DFT results

| Compound | Symmetry | Theory | Result |
|---|---|---|---|
| AgCaBa | Pmm2 | r2SCAN | energy above the ground-state hull 64 meV/atom; crystal binding energy relative to isolated atoms 2.48 eV atom⁻¹; DOS(E_F) 0.75 per eV per atom; unrenormalised electronic heat capacity coefficient 5.31 mJ/(mol K²); D_calc 3.86 g/cm^3 |
| AlGaMn6 | P4/mmm | r2SCAN | energy above the ground-state hull 40 meV/atom; crystal binding energy relative to isolated atoms 3.36 eV atom⁻¹; DOS(E_F) 0.67 per eV per atom; unrenormalised electronic heat capacity coefficient 12.72 mJ/(mol K²); D_calc 6.24 g/cm^3 |
| Zn4MnHf5 | P4/mmm | r2SCAN | energy above the ground-state hull 19 meV/atom; crystal binding energy relative to isolated atoms 4.31 eV atom⁻¹; DOS(E_F) 0.32 per eV per atom; unrenormalised electronic heat capacity coefficient 7.4 mJ/(mol K²); D_calc 11.63 g/cm^3; ΔH_f (incl. SOC) -0.216 eV atom⁻¹ |
| Rh8Ti | I4/mmm | r2SCAN | energy above the ground-state hull 41 meV/atom; crystal binding energy relative to isolated atoms 5.63 eV atom⁻¹; DOS(E_F) 1.06 per eV per atom; unrenormalised electronic heat capacity coefficient 22.50 mJ/(mol K²); D_calc 11.6 g/cm^3 |